Computed values

SiGe5N8 [#6], +3.6% [001]/[010] shear strain
functional: DFT-r2SCAN
remark: doubtful: two programs disagree under PBEsol
hole mass (harmonic mean over directions): 6.915 m_e

C4Cl6Ge2O4Ru [#14]
functional: optB88-vdW
remark: doubtful
hole mass (harmonic mean over directions): 4.223 m_e

Cs2NaInCl6 [Fm-3m]
functional: DFT-PBEsol
remark: doubtful
hole mass (harmonic mean over directions): 1.584 m_e

K6Cu2IBr3 [#5]
functional: r2SCAN+D4
remark: doubtful
hole mass (harmonic mean over directions): 2.156 m_e

Cs2BaCl4 [#139]
functional: PBEsol+D3
remark: doubtful
hole mass (harmonic mean over directions): 2.646 m_e

SnFBr [#12]
functional: rev-vdW-DF2
remark: doubtful
hole mass (harmonic mean over directions): 0.730 m_e

PdO2 (palladium dioxide) [#186]
functional: r2SCAN+rVV10
remark: doubtful
hole mass (harmonic mean over directions): 4.022 m_e

Ag2AlF5 [#71]
functional: DFT-PBEsol
remark: doubtful
hole mass (harmonic mean over directions): 4.169 m_e

Ba2HfSe4 [P21/m]
functional: DFT-PBEsol
hole mass (harmonic mean over directions): 1.146 m_e

Sn5Ge3O8 [#99], -0.75% equibiaxial strain in (001)
functional: rev-vdW-DF2
hole mass (harmonic mean over directions): 2.125 m_e
energy relative to the unstrained cell: 1.202 meV/atom
mean in-plane stress, positive in tension: -1.372 GPa

ScBi2FeO6 [#148]
functional: LAK
hole mass (harmonic mean over directions): 1.625 m_e
largest spin moment on one atom: 4.157 μB

GaAl3B2As6 [#156]
functional: DFT-r2SCAN
hole mass (harmonic mean over directions): 0.227 m_e

AlGaTe2 [#8], -3% equibiaxial strain in (001)
functional: rVV10
hole mass (harmonic mean over directions): 0.249 m_e
energy relative to the unstrained cell: 14.61 meV/atom
mean in-plane stress, positive in tension: -2.575 GPa

Ca2Ge2Te3Se [Pm]
functional: DFT-r2SCAN
hole mass (harmonic mean over directions): 0.672 m_e
highest zone-centre vibration of the computed cell: 213.4 cm⁻¹
energy of mixing from CaGeTe2 and CaGeSe2 in the R-3m structure: 12.67 meV/atom

AgHg2ScSe2S2 [#1]
functional: DFT-r2SCAN
remark: doubtful
hole mass (harmonic mean over directions): 1.202 m_e

HfSn2SSe5 [#156]
functional: PBEsol+SOC
hole mass (harmonic mean over directions): 0.372 m_e

C14H10P4 [#2]
functional: r2SCAN+D3(BJ)
remark: doubtful
hole mass (harmonic mean over directions): 1.793 m_e

PbCdSn2SeS3 [#8]
functional: MGGAC
hole mass (harmonic mean over directions): 0.241 m_e

Al5P4Sb [#44]
functional: DFT-PBEsol
hole mass (harmonic mean over directions): 0.340 m_e
shear modulus (Hill average): 41.53 GPa
Young's modulus (Hill average): 105.9 GPa
Poisson's ratio (Hill average): 0.275
Vickers hardness (empirical estimate): 6.271 GPa

Ga4AlSb5 [I-4]
functional: DFT (LDA)
hole mass (harmonic mean over directions): 0.059 m_e
shear modulus (Hill average): 34.09 GPa
Young's modulus (Hill average): 85.10 GPa
elastic constant C11: 95.29 GPa
elastic constant C12: 33.36 GPa

C7H7BrN2S [#2], 2 GPa
functional: SCAN+rVV10
hole mass (harmonic mean over directions): 2.393 m_e

Pb3Zn3Se4Te2 [#156]
functional: AM05
hole mass (harmonic mean over directions): 0.340 m_e

TeSeO4 [Pmc21]
functional: r2SCAN+D3(BJ)
remark: doubtful
hole mass (harmonic mean over directions): 3.603 m_e

GaS (gallium(II) sulfide) [#166], 1 GPa
functional: r2SCAN+D3(BJ)
hole mass (harmonic mean over directions): 0.419 m_e

V2O5 [P-1]
functional: rVV10
remark: doubtful
hole mass (harmonic mean over directions): 2.874 m_e

InAl4Sb3As2 [#119]
functional: DFT-PBEsol
hole mass (harmonic mean over directions): 0.157 m_e
shear modulus (Hill average): 30.10 GPa
Young's modulus (Hill average): 76.82 GPa
elastic constant C11: 103.7 GPa
elastic constant C12: 24.98 GPa

Li2PbSSe2 [#36]
functional: DFT-PBEsol
remark: doubtful: two programs disagree under PBEsol
hole mass (harmonic mean over directions): 0.947 m_e

CuInW2O8 [#15]
functional: DFT-r2SCAN
hole mass (harmonic mean over directions): 1.885 m_e

Sr2V2O7 (strontium pyrovanadate) [#12]
functional: vdW-DF-C09
hole mass (harmonic mean over directions): 2.734 m_e

KAg3HfTe4 [#215]
functional: DFT-PBEsol
hole mass (harmonic mean over directions): 0.495 m_e
elastic constant C11: 41.85 GPa
elastic constant C12: 25.42 GPa
elastic constant C44: -4.99 GPa

CsPbAs [#160]
functional: LAK
hole mass (harmonic mean over directions): 0.423 m_e

Mg2In2S3Te2 [P-3m1]
functional: BEEF-vdW
hole mass (harmonic mean over directions): 0.291 m_e